Simulation summary

orthorhombic SrSi6N8(010) covered by rhombohedral Pt2Te3(0001)
functional: r2SCAN+rVV10
shortest interatomic distance across the interface: 2.46 Å
interfacial dipole energy: -0.36 eV

CoGeTe(100) (space group Pbca, orthorhombic), Ge termination above Te, from the bulk band edges
functional: HSE06
E_vac − E_VBM: 5.24 eV

calcium iron fluoride (CaFeF4) (space group I4/mcm, tetragonal)
functional: r2SCAN+U
remark: has imaginary modes
frequency of the most unstable phonon mode: -74 cm^-1
max. phonon frequency: 520 cm^-1
highest LO phonon frequency at Γ: 520 cm^-1

yttrium titanium germanide (Y2TiGe2) (space group P4/mbm, tetragonal)
functional: r2SCAN
atomic volume: 21.9 Å³ per atom

C18H17ClO2S (space group P-1, triclinic)
functional: r2SCAN+rVV10 shifted to the HSE06 gap
static refractive index n(0): 1.81
electronic contribution to the dielectric constant: 3.29
index of refraction n for 589 nm light: 1.87
static electronic birefringence: 0.263
Δn(589 nm): 0.299
reciprocal dispersive power: 20

hafnium pentatelluride (HfTe5) (space group Cmcm, orthorhombic)
functional: r2SCAN+rVV10
mean Bader effective charge QB of Hf: 1.75 e
mean Bader effective charge QB of Te: -0.35 e

LaCuP (space group P-6m2)
functional: r2SCAN
magnitude of the Cu quadrupole coupling constant: 28.9 MHz
highest Cu NQR frequency: 14.4 MHz
electric field gradient Vzz at P: -2.12 ×10²¹ V/m²
quadrupole asymmetry parameter for phosphorus: 0.00

K2TiSi6O15 (space group P-1, triclinic)
functional: r2SCAN
strongest IR peak position: 961 cm^-1
intensity of the strongest infrared line: 3702 km/mol
total infrared intensity: 21578 km/mol
maximum polar-mode LO frequency ωLO: 1218 cm^-1

intermetallic HfZr3Au2 (space group P4mm, tetragonal)
functional: r2SCAN
wavelength of the reflectance dip: 520 nm
R_min at the reflectivity dip: 54 %

W7Ag (space group Cmmm), (100) surface, 6.3 Å film
functional: HSE06
work function φ: 4.14 eV

sodium iron platinum oxide (Na4FePtO6) (space group C2, monoclinic)
functional: r2SCAN+U
electronic DOS at the Fermi energy: 0.49 per eV per atom

SrCd3Ti4O12 (space group Im-3)
functional: HSE06
computed min. direct gap: 3.60 eV
computed fundamental gap including spin–orbit effects: 3.59 eV

calcium scandium oxide (Ca3Sc4O8) (space group R-3m, rhombohedral)
functional: r2SCAN
energy above the convex hull of competing phases: 81 meV per atom
E_coh per atom: 6.37 eV per atom
Fermi-level density of states: 0.25 per eV per atom

La4Cu3MoO12 (space group P21/m)
functional: r2SCAN
electron effective mass perpendicular to the ab plane: 2.8 m_e
effective mass of electrons along the crystallographic a axis: 5.2 m_e

Na2CS3 (space group C2/c)
functional: r2SCAN with spin–orbit coupling
undoped Seebeck coefficient at 900 K: -203 μV/K

GePN3 (space group Cc, monoclinic)
functional: r2SCAN
ΔEf: -0.27 eV per atom

intermetallic Au8ZnAl2 (space group C2/m, monoclinic)
functional: r2SCAN
average Bader volume of Au: 20.7 Å^3
average Bader volume of Zn: 13.2 Å^3
average Bader volume of Al: 6.0 Å^3

Pt2Se3Te (space group Pm, monoclinic), sheet, 2-layer stack
functional: r2SCAN+D3(BJ)
cleaving energy: 0.50 J/m^2

NiGaTeO6 (space group P-31c, trigonal)
functional: r2SCAN+U
atomic volume: 10.7 Å³ per atom

NbSe2Br2 (space group P-1, triclinic), electrons
functional: HSE06 with spin–orbit coupling
maximum PF/τ at room temperature: 12 ×10¹⁰ W/(m K² s)
maximum PF/τ at 600 K: 24 ×10¹⁰ W/(m K² s)
maximum PF/τ at 900 K: 29 ×10¹⁰ W/(m K² s)

strontium tantalum nitride (Sr2TaN3) (space group Cmc2_1, orthorhombic), H interstitial defect (H_{i}), at the chemical potential limit most favorable to the defect
functional: r2SCAN with HSE06 band edges
formation energy with the Fermi level at midgap: 0.67 eV

barium calcium indium arsenide (Ba2CaIn2As4) (space group C2/m, monoclinic)
functional: HSE06 with spin–orbit coupling
undoped electrical conductivity over relaxation time along the best-conducting direction at 600 K: 0.0078 ×10¹⁸ per Ω m s
undoped electrical conductivity over relaxation time along the best-conducting direction at 900 K: 0.17 ×10¹⁸ per Ω m s
second-largest principal value of intrinsic σ/τ at 600 K: 0.0062 ×10¹⁸ per Ω m s
second-largest principal value of intrinsic σ/τ at 900 K: 0.12 ×10¹⁸ per Ω m s
undoped σ/τ along the least conducting axis at 600 K: 0.0016 ×10¹⁸ per Ω m s
undoped σ/τ along the least conducting axis at 900 K: 0.030 ×10¹⁸ per Ω m s

intermetallic Cu5Au7Sn (space group Imm2, orthorhombic)
functional: r2SCAN
5p-projected electron count per Sn site in the occupied bands: 2.6
DOS-weighted average of E − EF over occupied Sn 5p states: -4.01 eV

intermetallic FeIr6Zn (space group P4/mmm, tetragonal)
functional: r2SCAN
product of resistivity and electron mean free path along the least favourable axis: 10.4 ×10⁻¹⁶ Ω m²

Mn2CrGeSe6 (space group R3, rhombohedral)
functional: r2SCAN
elastic stiffness C15: -1.9 GPa

intermetallic SrMg6Sn6 (space group Immm, orthorhombic)
functional: r2SCAN
electronic DOS at the Fermi energy: 0.45 per eV per atom

intermetallic Ca2La6CoRu (space group Fm-3m, cubic)
functional: r2SCAN
total magnetic moment per atom: 0.04 Bohr magnetons per atom

P-Ti3AlC, dilute Cu solute
functional: r2SCAN
remark: it replaces Al
solution enthalpy at the solid solubility limit: 0.24 eV
volume difference relative to the pure host: -2.3 Å³ per solute atom
strongest impurity–vacancy binding energy (vacancy on a neighbouring site): -0.21 eV

Hf3Pd2CuZn3 (space group P-62m)
functional: r2SCAN
ΔEf: -0.47 eV per atom

intermetallic La2Cu15Zn2 (space group R-3m, rhombohedral)
functional: r2SCAN
electric field gradient Vzz at La: 4.88 ×10²¹ V/m²
quadrupole asymmetry parameter for lanthanum: 0.00
magnitude of the La quadrupole coupling constant: 24.3 MHz
highest La NQR frequency: 5.21 MHz
electric field gradient Vzz at Zn: 1.82 ×10²¹ V/m²
quadrupole asymmetry parameter for zinc: 0.00

gamma-trigermanium tetranitride (space group Fd-3m, cubic)
functional: BEEF-vdW
orientation-averaged shear modulus G: 157 GPa
E_iso: 376 GPa
effective isotropic Poisson ratio: 0.194
elastic constant C11: 339 GPa
elastic constant C12: 138 GPa
elastic constant C13: 138 GPa
lab value: shear modulus 141 GPa (γ, spinel, nanoindentation)

ReO3-type ScF3(110) covered by hexagonal La(0001)
functional: r2SCAN+rVV10
shortest interatomic distance across the interface: 2.42 Å
interfacial dipole energy: -1.84 eV